Calculated properties

r²SCAN run on cubic CsMnF3 (space group #221) (remark: not the ground state) finished: magnetic moment = 5.0 μB per formula unit
r²SCAN run on SrNi3P3 (space group #223) finished: total magnetic moment = 0.00 μB per formula unit
r2SCAN+U+rVV10 run on Cu2PuI8 (space group C2/m) finished: magnetic moment = 0.00 μB/formula unit
HSE06+D3 run on CuHg2AlTe4 (space group #31) finished: net moment = 0.00 μB/formula unit
r2SCANh run on BaRh2B2 (space group #139) finished: magnetic moment = 0.00 μB per formula unit
r²SCAN run on FeRh12Pt3 (space group P4/mmm) finished: total spin moment per formula unit = 3.24 μB
r²SCAN run on CoPt2Ni (space group P4/mmm) finished: total spin moment per formula unit = 3.82 μB
revPBE run on Ru2CoNi (space group #166) (remark: another spin order may be lower) finished: total spin moment = 0.99 μB/formula unit
GGA-PBEsol run on MnFe2CoPt2 (space group #99) (remark: doubtful; another spin order may be lower) finished: net moment = 5.54 μB/formula unit
r²SCAN run on Nb5PS4 (space group P-6m2) finished: total spin moment per formula unit = 0.00 μB
r²SCAN run on U2Os4Ir2B (space group #139) finished: net moment per formula unit = 1.05 μB
r2SCAN+U run on BaPr3Ni2O8 (space group #38) (remark: 4f moments left out; the magnetic order is undecided) finished: net magnetic moment per formula unit = 3.00 μB
MS2 run on LaNi12B6 (space group #36) finished: net magnetic moment = 0.00 μB/formula unit
PBEsol+SOC run on PuSi2 (space group #65) finished: magnetic moment = 0.00 μB per formula unit
r²SCAN run on CuBe2GaS4 (space group #121) finished: magnetic moment = 0.00 μB per formula unit
HSE run on MnGeO4 (space group #65) finished: net magnetic moment = 0.00 μB per formula unit
r2SCAN+U run on YCrNbO6 (space group P4/nmm) (remark: the magnetic order is undecided) finished: net moment = 1.81 μB/formula unit
r²SCAN run on RbGaF3 (space group #225) finished: magnetic moment per formula unit = 0.00 μB
r²SCAN run on Ag2AlBO4 (space group #2) finished: magnetic moment per formula unit = 0.00 μB
r²SCAN run on Rh2In2Sb (space group #11) finished: magnetic moment = 0.00 μB per formula unit
TM run on DyMn2Si2 (space group #139) (remark: other calculations of this phase find no net moment) finished: total spin moment = 8.54 μB/formula unit
r²SCAN run on Zr3Co8Cu (space group #160) finished: magnetic moment per formula unit = 9.32 μB
r²SCAN run on Y4C3 (space group I-43d) finished: net magnetic moment = 0.00 μB/formula unit
DFT-LDA run on CoAu3 (space group I4/mmm) (remark: not the ground state) finished: net magnetic moment per formula unit = 1.65 μB
HISS run on KRbCrH5 (space group #47) (remark: not the ground state) finished: magnetic moment = 3.00 μB/formula unit
r²SCAN run on BaTe2O6 (space group Cmcm) finished: magnetic moment = 0.00 μB per formula unit
AM05 run on Co2Ni2GeSi3 (space group Amm2) finished: total spin moment = 0.34 μB/formula unit
r2SCAN+rVV10 run on Ge3S5 (space group #12) finished: magnetic moment = 0.00 μB/formula unit
r2SCAN+U run on BaCuHgF6 (space group C2) finished: magnetic moment = 1.00 μB per formula unit
AM05 run on ScTaFe3Pt3 (space group P-4m2) (remark: another spin order may be lower) finished: net moment per formula unit = 5.70 μB
r²SCAN run on ZnInGeN3 (space group #9) finished: total magnetic moment per formula unit = 0.00 μB
r²SCAN run on EuGaBO4 (space group #173) (remark: the magnetic order is undecided) finished: net moment per formula unit = 7.0 μB